rhombohedral Ba2NF (space group R-3m, no. 166) (temperature: 600) was studied in self-consistent phonons (a learned potential corrected by PBEsol, on DFT's structure as the potential relaxed it when warm), where its lowest static phonon frequency in the superlattice at 600 K (SCPH, PBEsol-corrected potential) equals 18 1/cm, its static frequency of the softest cell-doubling phonon at 600 K (SCPH, PBEsol-corrected potential) equals 18 1/cm, its static frequency of the lowest zone-center optical phonon at 600 K (SCPH, PBEsol-corrected potential) equals 55 1/cm, its anharmonicity score σ^A at T = 600 K from SCPH using an ML potential corrected to PBEsol equals 0.53, its V_atom (600 K, SCPH, PBEsol-corrected machine-learned force field) equals 23.03 Å^3/atom and its SCPH phonon free energy at 600 K using a machine-learned potential corrected to PBEsol equals -186.8 meV atom⁻¹.